First-principles data

1. BaNi (space group Cmcm): r2SCAN unit cell volume 268.1 Å³, number of atoms in the cell 8
2. ZnTiCo6C2 (space group P4/mmm): r2SCAN unit cell volume 101.7 Å³, number of atoms in the cell 10
3. Lu2ZrO5 (space group Cmcm): r2SCAN unit cell volume 478.3 Å³, number of formula units Z 4
4. MgTi4C2N3 (space group Immm): r2SCAN unit cell volume (20 atoms) 197.0 Å³, volume per atom 9.850 Å³
5. MnFeNi2P2 (space group Pmn21): PET-OMat-S (machine-learned potential) unit cell volume (12 atoms) 133.8 Å³, volume per atom 11.15 Å³
6. Ru2Co3AgAl6 (space group P-3m1): PBE unit cell volume 157.0 Å³, number of formula units Z 1
7. Hg2ZnO3 (space group Cmc21): r2SCAN unit cell volume (24 atoms) 368.9 Å³
8. HgZn3Se2Te2 (space group Pm): HSE06 unit cell volume 220.4 Å³, number of atoms in the cell 8